Simulation summary

Calculations on BiRhLa3 [Cmcm] with r2SCAN+rVV10 yield a states at the Fermi level per eV per atom of its element (La 5d) of 0.99, a states at the Fermi level per eV per atom of its element (La 4f) of 0.097, a states at the Fermi level per eV per atom of its element (Rh 4d) of 0.20, a states at the Fermi level per eV per atom of its element (Bi 6s) of 0.021 and a states at the Fermi level per eV per atom of its element (Bi 6p) of 0.24.

With r²SCAN, we obtain for Ni6MgSc12 [Im-3] a states at the Fermi level per eV per atom of its element (Sc 3d) of 1.32 and a states at the Fermi level per eV per atom of its element (Ni 3d) of 0.45.

With r²SCAN, we obtain for SnHfY [P4/nmm] a states at the Fermi level per eV per atom of its element (Y 4d) of 0.50, a states at the Fermi level per eV per atom of its element (Hf 5d) of 0.94, a states at the Fermi level per eV per atom of its element (Sn 5s) of 0.007 and a states at the Fermi level per eV per atom of its element (Sn 5p) of 0.16.

Calculations on AuPd3Sb6Te2 [R-3] with r²SCAN yield a states at the Fermi level per eV per atom of its element (Pd 4d) of 0.32, a states at the Fermi level per eV per atom of its element (Au 5d) of 0.14, a states at the Fermi level per eV per atom of its element (Sb 5s) of 0.070, a states at the Fermi level per eV per atom of its element (Sb 5p) of 0.39, a states at the Fermi level per eV per atom of its element (Te 5s) of 0.054 and a states at the Fermi level per eV per atom of its element (Te 5p) of 0.66.

Calculations on Cr5Se8 [P-3m1] with r²SCAN yield a states at the Fermi level per eV per atom of its element (Cr 3d) of 0.19 and a states at the Fermi level per eV per atom of its element (Se 4p) of 0.33.

With r²SCAN, we obtain for Sc7CuS5 [Cmcm] a states at the Fermi level per eV per atom of its element (Cu 3d) of 0.15, a states at the Fermi level per eV per atom of its element (Sc 3d) of 0.86 and a states at the Fermi level per eV per atom of its element (S 3p) of 0.064.

With r2SCAN+rVV10, we obtain for ordered La3SnTe1.5Se0.5 [C2/m] a states at the Fermi level per eV per atom of its element (La 5d) of 0.53, a states at the Fermi level per eV per atom of its element (La 4f) of 0.088, a states at the Fermi level per eV per atom of its element (Sn 5s) of 0.002, a states at the Fermi level per eV per atom of its element (Sn 5p) of 0.15, a states at the Fermi level per eV per atom of its element (Te 5s) of 0.002 and a states at the Fermi level per eV per atom of its element (Te 5p) of 0.059.

With r²SCAN, we obtain for Pu2N2Te [I4/mmm] a states at the Fermi level per eV per atom of its element (Pu 6d) of 0.037, a states at the Fermi level per eV per atom of its element (Pu 5f) of 0.80, a states at the Fermi level per eV per atom of its element (N 2p) of 0.039, a states at the Fermi level per eV per atom of its element (Te 5s) of 0.003 and a states at the Fermi level per eV per atom of its element (Te 5p) of 0.042.

Calculations on Ti2Ni4Al3 [P-3m1] with r²SCAN yield a states at the Fermi level per eV per atom of its element (Ti 3d) of 1.11, a states at the Fermi level per eV per atom of its element (Ni 3d) of 0.57 and a states at the Fermi level per eV per atom of its element (Al 3p) of 0.20.

Calculations on Ga2Al2Sn [I4/mmm] with r²SCAN yield a states at the Fermi level per eV per atom of its element (Ga 4s) of 0.043, a states at the Fermi level per eV per atom of its element (Ga 4p) of 0.23, a states at the Fermi level per eV per atom of its element (Al 3p) of 0.15, a states at the Fermi level per eV per atom of its element (Sn 5s) of 0.061 and a states at the Fermi level per eV per atom of its element (Sn 5p) of 0.35.

With r²SCAN, we obtain for Cu2NiFe [R3m] a states at the Fermi level per eV per atom of its element (Fe 3d) of 0.74, a states at the Fermi level per eV per atom of its element (Ni 3d) of 0.70 and a states at the Fermi level per eV per atom of its element (Cu 3d) of 0.11.

Calculations on Ce3NS3 [Pnma] with r²SCAN yield a states at the Fermi level per eV per atom of its element (Ce 5d) of 0.033, a states at the Fermi level per eV per atom of its element (Ce 4f) of 0.75, a states at the Fermi level per eV per atom of its element (N 2p) of 0.006 and a states at the Fermi level per eV per atom of its element (S 3p) of 0.006.

Calculations on 312 MAX phase SnZr3C2 with r²SCAN yield a states at the Fermi level per eV per atom of its element (Zr 4d) of 0.43, a states at the Fermi level per eV per atom of its element (Sn 5s) of 0.018, a states at the Fermi level per eV per atom of its element (Sn 5p) of 0.18 and a states at the Fermi level per eV per atom of its element (C 2p) of 0.059.

Calculations on In7Ni2Ca3 [Cmmm] with r²SCAN yield a states at the Fermi level per eV per atom of its element (Ca 3d) of 0.39, a states at the Fermi level per eV per atom of its element (Ni 3d) of 0.35, a states at the Fermi level per eV per atom of its element (In 5s) of 0.043 and a states at the Fermi level per eV per atom of its element (In 5p) of 0.39.

Calculations on AlRh7 [Fm-3m] with r²SCAN yield a states at the Fermi level per eV per atom of its element (Rh 4d) of 0.93 and a states at the Fermi level per eV per atom of its element (Al 3p) of 0.10.

With r²SCAN, we obtain for PtMg3Y [P21/m] a states at the Fermi level per eV per atom of its element (Y 4d) of 0.85 and a states at the Fermi level per eV per atom of its element (Pt 5d) of 0.13.

With r²SCAN, we obtain for Cu9Mg2Y [P63/mmc] a states at the Fermi level per eV per atom of its element (Y 4d) of 0.94 and a states at the Fermi level per eV per atom of its element (Cu 3d) of 0.10.

Calculations on AmMnO3 [Pnma] with r2SCAN+U yield a states at the Fermi level per eV per atom of its element (Mn 3d) of 0.069, a states at the Fermi level per eV per atom of its element (Am 6d) of 0.004, a states at the Fermi level per eV per atom of its element (Am 5f) of 0.18 and a states at the Fermi level per eV per atom of its element (O 2p) of 0.022.

Calculations on Sr2Pt4SnSb3 [P-4m2] with r²SCAN yield a states at the Fermi level per eV per atom of its element (Sr 4d) of 0.39, a states at the Fermi level per eV per atom of its element (Pt 5d) of 0.35, a states at the Fermi level per eV per atom of its element (Sn 5s) of 0.13, a states at the Fermi level per eV per atom of its element (Sn 5p) of 0.33, a states at the Fermi level per eV per atom of its element (Sb 5s) of 0.063 and a states at the Fermi level per eV per atom of its element (Sb 5p) of 0.46.

Calculations on Ce3PdPt2Sn3 [P-62m] with r²SCAN yield a states at the Fermi level per eV per atom of its element (Ce 5d) of 0.34, a states at the Fermi level per eV per atom of its element (Ce 4f) of 0.48, a states at the Fermi level per eV per atom of its element (Pd 4d) of 0.19, a states at the Fermi level per eV per atom of its element (Pt 5d) of 0.098, a states at the Fermi level per eV per atom of its element (Sn 5s) of 0.057 and a states at the Fermi level per eV per atom of its element (Sn 5p) of 0.20.

With r²SCAN, we obtain for Ga5Mn2Ti4 [P2/m] a states at the Fermi level per eV per atom of its element (Ti 3d) of 0.94, a states at the Fermi level per eV per atom of its element (Mn 3d) of 0.40, a states at the Fermi level per eV per atom of its element (Ga 4s) of 0.015 and a states at the Fermi level per eV per atom of its element (Ga 4p) of 0.16.

With r²SCAN, we obtain for Hf4CoN2 [Cmcm] a states at the Fermi level per eV per atom of its element (Hf 5d) of 0.41, a states at the Fermi level per eV per atom of its element (Co 3d) of 0.62 and a states at the Fermi level per eV per atom of its element (N 2p) of 0.067.

Calculations on CuPtPdMg [Pmmm] with r²SCAN yield a states at the Fermi level per eV per atom of its element (Pd 4d) of 0.27, a states at the Fermi level per eV per atom of its element (Pt 5d) of 0.35 and a states at the Fermi level per eV per atom of its element (Cu 3d) of 0.14.

With r²SCAN, we obtain for Zn7Zr [P4/mmm] a states at the Fermi level per eV per atom of its element (Zr 4d) of 0.84 and a states at the Fermi level per eV per atom of its element (Zn 3d) of 0.008.

Calculations on Mn9Mo2Sc [C2] with r²SCAN yield a states at the Fermi level per eV per atom of its element (Sc 3d) of 0.48, a states at the Fermi level per eV per atom of its element (Mo 4d) of 0.86 and a states at the Fermi level per eV per atom of its element (Mn 3d) of 0.47.

With r²SCAN, we obtain for CoFe3 [P4/nmm] a states at the Fermi level per eV per atom of its element (Fe 3d) of 0.41 and a states at the Fermi level per eV per atom of its element (Co 3d) of 0.26.

With r²SCAN, we obtain for Ga2Ru2Sr2C [C2/m] a states at the Fermi level per eV per atom of its element (Sr 4d) of 0.51, a states at the Fermi level per eV per atom of its element (Ru 4d) of 0.77, a states at the Fermi level per eV per atom of its element (Ga 4s) of 0.057, a states at the Fermi level per eV per atom of its element (Ga 4p) of 0.54 and a states at the Fermi level per eV per atom of its element (C 2p) of 0.23.

With r²SCAN, we obtain for In3Cu2La2 [C2/m] a states at the Fermi level per eV per atom of its element (La 5d) of 0.90, a states at the Fermi level per eV per atom of its element (La 4f) of 0.081, a states at the Fermi level per eV per atom of its element (Cu 3d) of 0.087, a states at the Fermi level per eV per atom of its element (In 5s) of 0.036 and a states at the Fermi level per eV per atom of its element (In 5p) of 0.36.

With r²SCAN, we obtain for InZnIr2 [Fm-3m] a states at the Fermi level per eV per atom of its element (Ir 5d) of 0.35, a states at the Fermi level per eV per atom of its element (Zn 3d) of 0.013, a states at the Fermi level per eV per atom of its element (In 5s) of 0.022 and a states at the Fermi level per eV per atom of its element (In 5p) of 0.13.